Computed values

orthorhombic TlCaI3 (Cmcm) by r2SCAN+rVV10 => DOS effective mass md* of the conduction band 0.56 m_e, CB effective density of states at 300 K 1.1e+19 cm⁻³, energy of the next conduction band above the lowest one 0.31 eV, effective mass of holes 1.7 m_e, mdh* 4.2 m_e, effective valence band density of states (300 K) 2.2e+20 cm⁻³